Within WC, Na4ZnAs2 (R-3m) is found to have a formation enthalpy of -0.39 eV/atom. cubic hafnium oxide (Fm-3m, no. 225) was studied in HSE, where its calculated E_g (direct) equals 5.41 eV. Experimentally, HfO2 (phase not stated) has a smallest direct gap of 5.9 eV. Within GGA-PBEsol, gallium nitride (P4_2/mnm, no. 136) is found to have a bulk modulus of 176 GPa. Experimentally, GaN (P63mc) has a bulk modulus of 180 GPa. Within r²SCAN with HSE06 band edges, In substituting for Cd (InCd) in CdZn4O5 (I-4m2, no. 119) (in the growth that favours it most) is found to have a defect formation energy at the valence band maximum (q = +1) of -1.85 eV and a defect formation energy at the valence band maximum (q = 0) of 0.01 eV. Ru3CuGa4 (Pmmm, no. 47) was studied in r²SCAN, where its Re ε_r at 633 nm wavelength equals 5.3 and its dielectric loss factor ε″ at 633 nm wavelength equals 18. A N-on-O antisite defect (NO) in melt-quenched amorphous Si0.4N0.4O0.2 (mean over sites) was studied in HSE (remark: this method failed its lab check in oxides; a learned potential made the glass), where its (1+/0) charge transition level above the VBM equals 0.61 eV, its donor ionization energy (1+/0) equals 4.08 eV, its acceptor ionization energy (0/1−) equals 1.43 eV and its (0/1−) charge transition level below the CBM equals 3.25 eV. Within HISS, MoNb2W3 (P4/mmm, no. 123) is found to have a minimum optical phonon frequency ω_min at the Γ point (imaginary modes negative) of 90.35 1/cm. Cs2AmTe3O12 (R-3m, no. 166) was studied in r²SCAN, where its electron effective mass in the ab plane equals 6.9 mₑ and its c-axis electron effective mass equals 4.3 mₑ. Within r²SCAN with HSE06 band edges, Mg on Cu's site in Cu3N (Pm-3m) (in equilibrium with the phases into which the crystal would decompose) (remark: further charges may be stable) is found to have a defect formation energy at the valence band maximum (q = 0) of 0.81 eV. TaPd12Cu6 (R-3) was studied in r²SCAN, where its electronic density of states at the Fermi level N(E_F) equals 0.36 per eV per atom. Co2ZrGe2 (I4/mmm, no. 139) (-0.8% biaxial strain in the (110) plane) was studied in r²SCAN, where its minimum optical phonon frequency ω_min at the Γ point (imaginary modes negative) equals 144.0 1/cm. CoPtS4 (P2/m, no. 10) was studied in r²SCAN+rVV10, where its 11 component of the elastic stiffness tensor in Voigt notation equals 70.1 GPa, its 12 component of the elastic stiffness tensor in Voigt notation equals 28.1 GPa, its 13 component of the elastic stiffness tensor in Voigt notation equals 30.6 GPa, its 22 component of the elastic stiffness tensor in Voigt notation equals 218 GPa, its 23 component of the elastic stiffness tensor in Voigt notation equals 75.8 GPa and its 33 component of the elastic stiffness tensor in Voigt notation equals 230 GPa. Within HSE, Nb on W's site next to a vacancy of Se in 2H-WSe2 (P63/mmc) (remark: shallow levels aren't counted) is found to have an only stable charge state of -1 e. copper strontium tin selenide (I222, no. 23) was studied in r²SCAN+rVV10, where its energy above hull (E_hull) equals 80 meV/atom, its cohesive energy equals 3.84 eV/atom, its crystal density equals 5.41 g cm⁻³ and its formation enthalpy with spin-orbit coupling equals -0.776 eV/atom. Within RPA@r²SCAN, ZrWC (P-62m, no. 189) is found to have a formation enthalpy of 0.05 eV/atom. the Hf2Al (100) surface (I4/mcm, no. 140) (16.9 Å film) was studied in MS-PBEl, where its electronic DOS in a window of about ±0.2 eV centered on the Fermi energy equals 0.936 states/eV per atom.